Calculated properties

r2SCAN + SOC predicts that CsHgMoCl₆ (cesium mercury molybdenum chloride) (#149) has a m_orb(Mo) for M ∥ [120] of -0.056 Bohr magnetons.

DFT-r2SCAN predicts that Ir₂GeSi (#11) has a mean atoms-in-molecules (AIM) basin volume for Ir of 19.1 Å³, a mean atoms-in-molecules (AIM) basin volume for Ge of 12.8 Å³ and a mean atoms-in-molecules (AIM) basin volume for Si of 8.7 Å³.

r2SCAN + SOC predicts that SrMnRuP2 (I-4m2) has an orbital moment per Ru atom for M ∥ [0.04 0 1] of 0.000 Bohr magnetons and a Ru orbital magnetic moment (spin quantization axis along b) of 0.003 Bohr magnetons.

DFT-r2SCAN gives CaNi2Zn3 (P6/mmm) an optical dielectric constant (real part, 633 nm) of -1.9 and an Im(ε) at 633 nm of 13.

r2SCAN+rVV10 gives tetragonal VNi₃(001) on a tetragonal TaAs(001) substrate, coincidence cell 2 a shortest interatomic distance across the interface of 2.37 Å.

DFT-r2SCAN predicts that MgCo8 (I4/mmm) has a reflectivity (450 nm) of 58 %, a reflectivity (550 nm) of 64 %, a reflectivity (633 nm) of 65 % and a reflectivity (650 nm) of 65 %.

r2SCAN+rVV10 gives SrPb₂O₂Br₂ (#12) a hole effective mass at 13° from the normal to the ab plane of 2.4 m_0, an effective mass of holes in the b direction of 5.9 m_0 and a hole effective mass at 13° from the a axis of 25 m_0.

DFT-HSE06 predicts that silver orthovanadate (#121) has a calculated band-gap energy of 2.02 eV.

r2SCAN+rVV10 predicts that C₇H₅CuN₃O₂ (#62) has a mean-field estimate of the ordering temperature of 66 K, a Curie–Weiss temperature of 66 K and a spin wave (SW) bandwidth WSW of 68 meV.

DFT-r2SCAN predicts that YZr₂Mo₄Ge₂Si₂ (#71) has a crystal density of 7.35 g cm⁻³, an energy above the lowest-energy combination of other phases of 63 meV/atom, a cohesive energy (E_coh) of 5.62 eV atom⁻¹ and a D(EF) of 0.61 per eV per atom.

DFT-r2SCAN gives ZnTiAs₂O₆ (#8) a NLO coefficient d_powder of 5.72 pm/V, a maximum second-order NLO coefficient d for co-polarized fundamental and SH waves of 9.38 pm/V and a Miller's rule coefficient Δ of 0.168 pm/V.

DFT-HSE06 predicts that La2ZrScGe2 (Immm) (at 2 GPa) has a lowest zone-center optical phonon frequency (negative if imaginary) of 76.80 cm^-1.

PBE0 predicts that a La atom occupying a Hf lattice site paired with a Ta atom occupying a Hf lattice site in baddeleyite-type hafnia has a (0/+) CTL above the VBM of 0.97 eV, a (-/0) CTL above the VBM of 5.15 eV and a (2-/-) CTL above the VBM of 5.77 eV.

r2SCAN shifted to the HSE06 gap predicts that Na₂PbNpF₈ (sodium lead neptunium fluoride) (#47) has a real part of the refractive index for E ∥ a at 589 nm of 1.60, a refractive index n along [010] at λ = 589 nm of 1.58 and a real part of the refractive index for E ∥ c at 589 nm of 1.62.

DFT-r2SCAN predicts that V2WRu9 (R3m) has a bulk resistivity times mean free path along the axis where the product is largest of 9.56 ×10⁻¹⁶ Ω m².

r2SCAN+rVV10 with HSE06 band edges gives a F atom occupying an O lattice site in Au₂O(SeO₃)₂ (#32) (at (0, 0, 0.69), Wyckoff 2a) (remark: further charges may be stable) a zero-phonon line for hole capture in charge state 0 of 1.64 eV, a relaxation energy for hole capture in charge state 0 of 0.66 eV, a mean phonon energy Eph for capture of a hole by the 0 charge state of 49 meV, a Huang–Rhys factor S (lower bound, hole capture, q = 0) of 13.5, a classical barrier height Eb for nonradiative h⁺ capture at q = 0 of 0.36 eV and a PL peak position for radiative hole capture by the 0 charge state of 0.98 eV.